First-principles data

Calculations on Y₄InAsTe₂ [P2/m, #10] with r2SCAN+rVV10 yield a bare plasma frequency ωpl of 2.33 eV, a r.m.s. Fermi speed of 4.87 ×10⁵ m/s, an electrical resistivity times electron MFP of 46.4 ×10⁻¹⁶ Ω m², a smallest principal plasma frequency of 2.14 eV, a maximum plasma energy ħω_p of 2.53 eV and a resistivity–mean free path product along the best axis of 42.5 ×10⁻¹⁶ Ω m². With r²SCAN, we obtain for rock-salt protactinium nitride a bare plasma frequency ωpl of 4.52 eV, a r.m.s. Fermi speed of 4.61 ×10⁵ m/s and an electrical resistivity times electron MFP of 11.7 ×10⁻¹⁶ Ω m². With r²SCAN, we obtain for Ca₃Ag₄Ga₄ [Immm, #71] a bare plasma frequency ωpl of 5.14 eV, a r.m.s. Fermi speed of 7.00 ×10⁵ m/s, an electrical resistivity times electron MFP of 13.7 ×10⁻¹⁶ Ω m², a smallest principal plasma frequency of 4.51 eV, a maximum plasma energy ħω_p of 5.72 eV and a resistivity–mean free path product along the best axis of 11.7 ×10⁻¹⁶ Ω m². With r²SCAN, we obtain for Th₇Rh₃ [P6₃mc, #186] a bare plasma frequency ωpl of 2.06 eV, a r.m.s. Fermi speed of 2.03 ×10⁵ m/s, an electrical resistivity times electron MFP of 25.6 ×10⁻¹⁶ Ω m², a smallest principal plasma frequency of 2.00 eV, a maximum plasma energy ħω_p of 2.18 eV and a resistivity–mean free path product along the best axis of 22.8 ×10⁻¹⁶ Ω m². Calculations on ScMg₂Pd₃ [Cmmm, #65] with r²SCAN yield a bare plasma frequency ωpl of 5.12 eV, a r.m.s. Fermi speed of 6.15 ×10⁵ m/s, an electrical resistivity times electron MFP of 12.9 ×10⁻¹⁶ Ω m², a smallest principal plasma frequency of 3.68 eV, a maximum plasma energy ħω_p of 5.80 eV and a resistivity–mean free path product along the best axis of 11.1 ×10⁻¹⁶ Ω m². With r²SCAN, we obtain for TiCuAl [Cmcm] a bare plasma frequency ωpl of 3.79 eV, a r.m.s. Fermi speed of 4.09 ×10⁵ m/s, an electrical resistivity times electron MFP of 15.0 ×10⁻¹⁶ Ω m², a smallest principal plasma frequency of 2.98 eV, a maximum plasma energy ħω_p of 4.49 eV and a resistivity–mean free path product along the best axis of 11.5 ×10⁻¹⁶ Ω m². With r²SCAN, we obtain for ErCoGa₅ [P4/mmm, #123] a bare plasma frequency ωpl of 4.86 eV, a r.m.s. Fermi speed of 7.68 ×10⁵ m/s, an electrical resistivity times electron MFP of 16.4 ×10⁻¹⁶ Ω m², a smallest principal plasma frequency of 3.70 eV, a maximum plasma energy ħω_p of 5.34 eV and a resistivity–mean free path product along the best axis of 13.7 ×10⁻¹⁶ Ω m². With r²SCAN, we obtain for Ho₂Ni₂Al [Immm, #71] a bare plasma frequency ωpl of 3.94 eV, a r.m.s. Fermi speed of 4.45 ×10⁵ m/s, an electrical resistivity times electron MFP of 15.0 ×10⁻¹⁶ Ω m², a smallest principal plasma frequency of 2.71 eV, a maximum plasma energy ħω_p of 5.00 eV and a resistivity–mean free path product along the best axis of 10.7 ×10⁻¹⁶ Ω m². With r²SCAN, we obtain for SrMgRhGe2 [I-4m2] a bare plasma frequency ωpl of 3.97 eV, a r.m.s. Fermi speed of 4.34 ×10⁵ m/s, an electrical resistivity times electron MFP of 14.8 ×10⁻¹⁶ Ω m², a smallest principal plasma frequency of 3.95 eV, a maximum plasma energy ħω_p of 4.02 eV and a resistivity–mean free path product along the best axis of 14.2 ×10⁻¹⁶ Ω m². Calculations on La₂YSi₂ [P4/mbm, #127] with r²SCAN yield a bare plasma frequency ωpl of 1.48 eV, a r.m.s. Fermi speed of 2.98 ×10⁵ m/s, an electrical resistivity times electron MFP of 74.2 ×10⁻¹⁶ Ω m², a smallest principal plasma frequency of 1.39 eV, a maximum plasma energy ħω_p of 1.64 eV and a resistivity–mean free path product along the best axis of 63.8 ×10⁻¹⁶ Ω m². With r²SCAN, we obtain for La₂Pd₄InSb₃ [P4̄m2, #115] a bare plasma frequency ωpl of 3.97 eV, a r.m.s. Fermi speed of 5.96 ×10⁵ m/s, an electrical resistivity times electron MFP of 19.6 ×10⁻¹⁶ Ω m², a smallest principal plasma frequency of 3.31 eV, a maximum plasma energy ħω_p of 4.27 eV and a resistivity–mean free path product along the best axis of 17.0 ×10⁻¹⁶ Ω m². With r²SCAN, we obtain for Yb₂BeSi₃ [Fmmm, #69] a bare plasma frequency ωpl of 3.39 eV, a r.m.s. Fermi speed of 3.90 ×10⁵ m/s, an electrical resistivity times electron MFP of 17.6 ×10⁻¹⁶ Ω m², a smallest principal plasma frequency of 2.96 eV, a maximum plasma energy ħω_p of 3.69 eV and a resistivity–mean free path product along the best axis of 14.9 ×10⁻¹⁶ Ω m². With r²SCAN, we obtain for CeSnOS₂ [P4/nmm, #129] a bare plasma frequency ωpl of 3.10 eV, a r.m.s. Fermi speed of 2.69 ×10⁵ m/s, an electrical resistivity times electron MFP of 24.1 ×10⁻¹⁶ Ω m², a smallest principal plasma frequency of 0.49 eV, a maximum plasma energy ħω_p of 3.78 eV and a resistivity–mean free path product along the best axis of 16.7 ×10⁻¹⁶ Ω m². Calculations on Sc₄RhAgAu₂ [R3̄m, #166] with r²SCAN yield a bare plasma frequency ωpl of 4.92 eV, a r.m.s. Fermi speed of 4.99 ×10⁵ m/s, an electrical resistivity times electron MFP of 10.9 ×10⁻¹⁶ Ω m², a smallest principal plasma frequency of 4.57 eV, a maximum plasma energy ħω_p of 5.08 eV and a resistivity–mean free path product along the best axis of 10.2 ×10⁻¹⁶ Ω m². With r²SCAN, we obtain for Hf₃IrN [Cmcm, #63] a bare plasma frequency ωpl of 2.87 eV, a r.m.s. Fermi speed of 3.69 ×10⁵ m/s, an electrical resistivity times electron MFP of 23.3 ×10⁻¹⁶ Ω m², a smallest principal plasma frequency of 2.21 eV, a maximum plasma energy ħω_p of 3.21 eV and a resistivity–mean free path product along the best axis of 18.6 ×10⁻¹⁶ Ω m². Calculations on ZrTi5Zn6 [Immm] with r²SCAN yield a bare plasma frequency ωpl of 1.42 eV, a r.m.s. Fermi speed of 2.25 ×10⁵ m/s, an electrical resistivity times electron MFP of 58.8 ×10⁻¹⁶ Ω m², a smallest principal plasma frequency of 1.17 eV, a maximum plasma energy ħω_p of 1.62 eV and a resistivity–mean free path product along the best axis of 44.7 ×10⁻¹⁶ Ω m². Calculations on CaNiIn₂ [Cmcm, #63] with r²SCAN yield a bare plasma frequency ωpl of 4.52 eV, a r.m.s. Fermi speed of 6.01 ×10⁵ m/s, an electrical resistivity times electron MFP of 15.2 ×10⁻¹⁶ Ω m², a smallest principal plasma frequency of 3.72 eV, a maximum plasma energy ħω_p of 5.11 eV and a resistivity–mean free path product along the best axis of 12.5 ×10⁻¹⁶ Ω m². With r²SCAN, we obtain for Y₆Mg₅Ga [Cmmm, #65] a bare plasma frequency ωpl of 2.80 eV, a r.m.s. Fermi speed of 2.79 ×10⁵ m/s, an electrical resistivity times electron MFP of 18.9 ×10⁻¹⁶ Ω m², a smallest principal plasma frequency of 2.60 eV, a maximum plasma energy ħω_p of 3.09 eV and a resistivity–mean free path product along the best axis of 15.7 ×10⁻¹⁶ Ω m². Calculations on LaPtInGa2 [P4/nmm] with r²SCAN yield a bare plasma frequency ωpl of 4.59 eV, a r.m.s. Fermi speed of 6.75 ×10⁵ m/s, an electrical resistivity times electron MFP of 16.2 ×10⁻¹⁶ Ω m², a smallest principal plasma frequency of 2.72 eV, a maximum plasma energy ħω_p of 5.29 eV and a resistivity–mean free path product along the best axis of 12.2 ×10⁻¹⁶ Ω m². Calculations on Fe₂Co₄Ge₂C [I4/mmm, #139] with r²SCAN yield a bare plasma frequency ωpl of 1.51 eV, a r.m.s. Fermi speed of 2.07 ×10⁵ m/s, an electrical resistivity times electron MFP of 47.7 ×10⁻¹⁶ Ω m², a smallest principal plasma frequency of 1.24 eV, a maximum plasma energy ħω_p of 1.62 eV and a resistivity–mean free path product along the best axis of 41.8 ×10⁻¹⁶ Ω m². With r²SCAN, we obtain for ordered W₀.₁₈₇₅Mo₀.₈₁₂₅ [Amm2, #38] a bare plasma frequency ωpl of 7.86 eV, a r.m.s. Fermi speed of 8.52 ×10⁵ m/s, an electrical resistivity times electron MFP of 7.20 ×10⁻¹⁶ Ω m², a smallest principal plasma frequency of 7.74 eV, a maximum plasma energy ħω_p of 7.99 eV and a resistivity–mean free path product along the best axis of 6.96 ×10⁻¹⁶ Ω m². With r²SCAN, we obtain for Sc10Ge3As3 [P-62m] a bare plasma frequency ωpl of 2.01 eV, a r.m.s. Fermi speed of 2.19 ×10⁵ m/s, an electrical resistivity times electron MFP of 28.4 ×10⁻¹⁶ Ω m², a smallest principal plasma frequency of 1.99 eV, a maximum plasma energy ħω_p of 2.04 eV and a resistivity–mean free path product along the best axis of 28.0 ×10⁻¹⁶ Ω m². Calculations on TiTcRhSn [F4̄3m, #216] with r²SCAN yield a bare plasma frequency ωpl of 0.38 eV, a r.m.s. Fermi speed of 2.29 ×10⁵ m/s and an electrical resistivity times electron MFP of 964 ×10⁻¹⁶ Ω m². Calculations on Ti₂RhPt [P4/mmm, #123] with r²SCAN yield a bare plasma frequency ωpl of 4.88 eV, a r.m.s. Fermi speed of 4.37 ×10⁵ m/s, an electrical resistivity times electron MFP of 10.1 ×10⁻¹⁶ Ω m², a smallest principal plasma frequency of 4.85 eV, a maximum plasma energy ħω_p of 4.95 eV and a resistivity–mean free path product along the best axis of 9.78 ×10⁻¹⁶ Ω m².